First-principles data

orthorhombic GaPdYb [Pnma] | r2SCAN | density of states at the Fermi level with spin-orbit coupling 1.65 per eV per atom
orthorhombic ClOSc [Pmmn] | r2SCAN+rVV10 | average Bader charge of Sc 2.07 e | average Bader charge of O -1.37 e | average Bader charge of Cl -0.70 e